Task: estimate the hybrid DFT (HSE06) result for F_S in AgPS in Pnma (remark: further charges may be stable).
Answer: transition level above valence band (+1/-1) 0.65 eV and transition level below conduction band (+1/-1) 0.24 eV